Q: What does GGA-PBEsol give for 27R-carborundum ((0001) plane strained biaxially by -1.6%)?
A: The lowest q = 0 optical phonon frequency ν<sub>opt</sub> (minus sign if imaginary) is 98.02 cm-1, the ⟨ε<sub>∞</sub>⟩ is 7.136, the polarization-averaged long-wavelength refractive index is 2.671 and the extraordinary minus ordinary refractive index is 0.080.
Experimentally, unstrained SiC (phase not stated) has a refractive index of 2.67 (infrared). Experimentally, unstrained SiC (α (4H or 6H)) has a size of the birefringence of 0.043 (single crystal, at 589 nm). Experimentally, unstrained SiC (α) has an electronic permittivity of 6.7 (from n squared).

Q: What does GGA-PBEsol give for Au<sub>2</sub>ZrP<sub>2</sub> (gold zirconium phosphide) (P-3m1)?
A: The lowest q = 0 optical phonon frequency ν<sub>opt</sub> (minus sign if imaginary) is 57.56 cm-1.

Task: estimate the HSE06 hybrid DFT result for Nb<sub>4</sub>VCN<sub>4</sub> (P-6m2).
Answer: lowest q = 0 optical phonon frequency ν<sub>opt</sub> (minus sign if imaginary) 108.7 cm-1

Task: estimate the r2SCAN meta-GGA result for Al5P2Sb3 (Imm2).
Answer: lowest q = 0 optical phonon frequency ν<sub>opt</sub> (minus sign if imaginary) 63.08 cm-1, mean phonon thermal conductivity κ<sub>ph</sub> at a temperature of 300 K 30.76 W m-1 K-1 and κ<sub>l</sub>,avg (300 K, no isotope scattering) 31.37 W m-1 K-1

Q: What does GGA-PBEsol give for NaLiTa<sub>2</sub>S<sub>4</sub> (sodium lithium tantalum sulfide) (P-3m1) ((0001) plane strained biaxially by -1%)?
A: The lowest q = 0 optical phonon frequency ν<sub>opt</sub> (minus sign if imaginary) is 45.79 cm-1.

Q: What does r2SCAN meta-GGA give for CaMgTl<sub>2</sub>BrCl<sub>5</sub> (P1) (remark: doubtful)?
A: The lowest q = 0 optical phonon frequency ν<sub>opt</sub> (minus sign if imaginary) is 19.56 cm-1, the ⟨ε<sub>∞</sub>⟩ is 3.451 and the polarization-averaged long-wavelength refractive index is 1.858.

Task: estimate the GGA-PBEsol result for AgMnO<sub>2</sub> (silver manganese oxide) (C2/m) ((100) plane strained biaxially by +1%) (remark: not the ground state).
Answer: lowest q = 0 optical phonon frequency ν<sub>opt</sub> (minus sign if imaginary) 82.09 cm-1

Q: What does rVV10 give for SnReS<sub>4</sub> (tin rhenium sulfide) (Cm)?
A: The lowest q = 0 optical phonon frequency ν<sub>opt</sub> (minus sign if imaginary) is 64.38 cm-1.

Q: What does GGA-PBEsol give for the Ba-Sr-Zn-Ag compound BaSrZnAg (F-43m)?
A: The lowest q = 0 optical phonon frequency ν<sub>opt</sub> (minus sign if imaginary) is 56.60 cm-1, the total EPC strength λ is 0.479 and the electron mean free path at 300 K is 4.725 nm.

Task: estimate the GGA-PBEsol result for YNb<sub>2</sub>Ge<sub>2</sub> (yttrium niobium germanide) (I4/mmm).
Answer: lowest q = 0 optical phonon frequency ν<sub>opt</sub> (minus sign if imaginary) 139.5 cm-1, e-ph resistivity at 300 K (I ∥ ab) 9.892 μΩ-cm, c-axis electron-phonon resistivity at 300 K 24.52 μΩ-cm, total EPC strength λ 0.194 and electron mean free path at 300 K 16.36 nm

Q: What does GGA-PBEsol give for weberite-type La<sub>3</sub>TaO<sub>7</sub> (Cmcm) (uniaxially strained by -0.5% along [100])?
A: The lowest q = 0 optical phonon frequency ν<sub>opt</sub> (minus sign if imaginary) is -31.53 cm-1, the ⟨ε<sub>∞</sub>⟩ is 4.916 and the polarization-averaged long-wavelength refractive index is 2.217.

Q: What does r2SCAN meta-GGA give for BaBiO2Br (I4mm) (on the lattice of BaBiO2I)?
A: The lowest q = 0 optical phonon frequency ν<sub>opt</sub> (minus sign if imaginary) is 55.63 cm-1, the ⟨ε<sub>∞</sub>⟩ is 4.349, the polarization-averaged long-wavelength refractive index is 2.086 and the extraordinary minus ordinary refractive index is -0.260.

Q: What does GGA-PBEsol give for Mn3Si (Pm-3n) (on the lattice of Mo3Si)?
A: The lowest q = 0 optical phonon frequency ν<sub>opt</sub> (minus sign if imaginary) is -105.9 cm-1.

Task: estimate the r2SCAN meta-GGA result for In<sub>2</sub>Al<sub>3</sub>PAs<sub>4</sub> (I-4m2) (P = 8 GPa).
Answer: lowest q = 0 optical phonon frequency ν<sub>opt</sub> (minus sign if imaginary) 44.15 cm-1, ⟨ε<sub>∞</sub>⟩ 8.787 and polarization-averaged long-wavelength refractive index 2.964

Task: estimate the rev-vdW-DF2 result for B1 cadmium monoxide ((110) plane strained biaxially by -0.75%).
Answer: lowest q = 0 optical phonon frequency ν<sub>opt</sub> (minus sign if imaginary) 254.4 cm-1

Q: What does SevenNet-0 (machine-learned potential) give for the Cd-La-Y compound CdLa<sub>3</sub>Y<sub>2</sub> (P4/mmm)?
A: The lowest q = 0 optical phonon frequency ν<sub>opt</sub> (minus sign if imaginary) is 22.03 cm-1.

Task: estimate the PET-MAD-S 1.6 (machine-learned potential) result for the Zr-Ir-Rh-Al compound Zr<sub>3</sub>Ir<sub>2</sub>RhAl<sub>3</sub> (P-62m).
Answer: lowest q = 0 optical phonon frequency ν<sub>opt</sub> (minus sign if imaginary) 122.4 cm-1

Task: estimate the GGA-PBEsol result for ScNb<sub>2</sub>Si (scandium niobium silicide) (P4/mmm).
Answer: lowest q = 0 optical phonon frequency ν<sub>opt</sub> (minus sign if imaginary) 139.5 cm-1

Task: estimate the SevenNet-0 (machine-learned potential) result for TaRu<sub>5</sub>Si<sub>4</sub> (tantalum ruthenium silicide) (P4/mmm) ((110) plane strained biaxially by +1.5%).
Answer: lowest q = 0 optical phonon frequency ν<sub>opt</sub> (minus sign if imaginary) 41.48 cm-1

Task: estimate the DFT-LDA result for Co<sub>2</sub>Si (dicobalt silicide) (Fm-3m).
Answer: lowest q = 0 optical phonon frequency ν<sub>opt</sub> (minus sign if imaginary) 249.1 cm-1

Q: What does optPBE-vdW give for the Ta-Mn-Ir-Al compound TaMnIrAl (F-43m)?
A: The lowest q = 0 optical phonon frequency ν<sub>opt</sub> (minus sign if imaginary) is 162.3 cm-1.

Task: estimate the GGA-PBEsol result for YSc<sub>2</sub>In<sub>2</sub>N<sub>5</sub> (yttrium scandium indium nitride) (Cm) ((001) plane strained biaxially by +3%).
Answer: lowest q = 0 optical phonon frequency ν<sub>opt</sub> (minus sign if imaginary) 95.07 cm-1

Q: What does GGA-PBEsol give for Li<sub>4</sub>BaAs<sub>2</sub> (lithium barium arsenide) (R-3m)?
A: The lowest q = 0 optical phonon frequency ν<sub>opt</sub> (minus sign if imaginary) is 77.25 cm-1.

Task: estimate the PET-OMat-S (machine-learned potential) result for Cu2HgBrCl2I (P1) (-0.8% biaxial strain in the (001) plane).
Answer: lowest q = 0 optical phonon frequency ν<sub>opt</sub> (minus sign if imaginary) 28.97 cm-1

Q: What does r2SCAN meta-GGA give for Mg<sub>4</sub>Zn<sub>3</sub>HgAs<sub>4</sub> (magnesium zinc mercury arsenide) (P1)?
A: The lowest q = 0 optical phonon frequency ν<sub>opt</sub> (minus sign if imaginary) is 36.22 cm-1.

Task: estimate the GGA-PBEsol result for zircon lutetium vanadate (+2% [110] uniaxial strain, lateral dimensions fixed).
Answer: lowest q = 0 optical phonon frequency ν<sub>opt</sub> (minus sign if imaginary) 102.0 cm-1, ⟨ε<sub>∞</sub>⟩ 4.441 and polarization-averaged long-wavelength refractive index 2.107

Task: estimate the GGA-PBEsol result for the Nb-Mo compound Nb<sub>5</sub>Mo<sub>3</sub> (P4/mmm) (+2% (100) biaxial strain, out-of-plane dimension fixed).
Answer: lowest q = 0 optical phonon frequency ν<sub>opt</sub> (minus sign if imaginary) 47.49 cm-1

Q: What does GGA-PBEsol give for BaCdTiSe<sub>4</sub> (barium cadmium titanium selenide) (P4/nbm)?
A: The lowest q = 0 optical phonon frequency ν<sub>opt</sub> (minus sign if imaginary) is 25.77 cm-1, the ⟨ε<sub>∞</sub>⟩ is 6.226, the polarization-averaged long-wavelength refractive index is 2.495 and the extraordinary minus ordinary refractive index is 0.051.

Task: estimate the r2SCAN meta-GGA result for Mn2GeSe4 (Cmmm) (remark: not the ground state).
Answer: lowest q = 0 optical phonon frequency ν<sub>opt</sub> (minus sign if imaginary) 72.55 cm-1

Task: estimate the GGA-PBEsol result for SrCu2O2 (I41/amd) (-2% uniaxial strain along [001]).
Answer: lowest q = 0 optical phonon frequency ν<sub>opt</sub> (minus sign if imaginary) 53.89 cm-1, mean phonon thermal conductivity κ<sub>ph</sub> at a temperature of 300 K 1.617 W m-1 K-1, κ<sub>L</sub> perpendicular to c at 300 K 1.480 W m-1 K-1, c-axis phonon thermal conductivity κ<sub>ph</sub> at T = 300 K 1.890 W m-1 K-1 and κ<sub>l</sub>,avg (300 K, no isotope scattering) 1.620 W m-1 K-1

Q: What does GGA-PBEsol give for Mg3Au2Cu (Cmmm) (on the lattice of Mg3Ir2Cu)?
A: The lowest q = 0 optical phonon frequency ν<sub>opt</sub> (minus sign if imaginary) is 55.58 cm-1.

Task: estimate the PET-OMat-S (machine-learned potential) result for Ga<sub>4</sub>PSb<sub>3</sub> (P3m1) (same cell size and shape as In<sub>4</sub>PSb<sub>3</sub>).
Answer: lowest q = 0 optical phonon frequency ν<sub>opt</sub> (minus sign if imaginary) 37.55 cm-1